Task: estimate the DFT-r2SCAN result for AlGaZn<sub>4</sub>Pt<sub>2</sub> [#187].
Answer: resistivity times mean free path along worst axis 24.9 ×10⁻¹⁶ Ω m²

Q: What does DFT-r2SCAN give for Pt<sub>3</sub>Th [#194]?
A: The shear modulus is 43 GPa and the Young's modulus is 120 GPa.

Task: estimate the r2SCAN+U result for VBaOF<sub>4</sub> [#43] (temperature: 300 K).
Answer: frequency below which heat is carried (50%) 41 cm-1 and frequency below which heat is carried (90%) 166 cm-1

Q: What does PBEsol+DMFT give for a Li<sub>i</sub><sup>×</sup> center in CrLiS<sub>2</sub> [#12] (simulation box of 32 atoms)?
A: The largest lasting moment of a d shell in the paramagnet is 3.070 μB and the largest instantaneous moment of a d shell is 3.292 μB.